Crystal & Symmetry & Theory & Remark & ΔE$_{mix}$ vs. P1 SbPS and P1 BiPS [meV atom⁻¹] \\
\hline
BiSb3P4S4 & P1 & vdW-DF-cx & doubtful: it includes the strain energy of another functional's geometry & 5.626 \\